First-principles data

[PET-OMat-S (machine-learned potential)] CuTi3N in P6_3/mmc: volume of the conventional unit cell = 135.1 Å³, number of formula units Z = 2
[DFT-r2SCAN] SrAg3Sn in Cm: unit cell volume = 246.7 Å³, number of atoms in the cell = 10
[DFT-PBE] MgZn5Se6 in Pmm2 (remark: doubtful: the cell isn't fully relaxed): unit cell volume = 293.2 Å³, number of atoms in the cell = 12
[BEEF-vdW] SnZrS3 in Pnma: unit cell volume = 517.8 Å³, number of atoms in the cell = 20
[HISS] NiPtGe2Si2 in R-3m: conventional cell volume (hexagonal axes, 18 atoms) = 276.2 Å³
[DFT (LDA)] SnCuNi2 in I4/mmm: cell volume V = 99.42 Å³, number of formula units Z = 2
[PET-OMat-S (machine-learned potential)] Mn2YSi2 in I4/mmm: unit cell volume (10 atoms) = 156.4 Å³
[r2SCANh] AgLaO2 in Pnnm: unit cell volume = 131.5 Å³, number of atoms in the cell = 8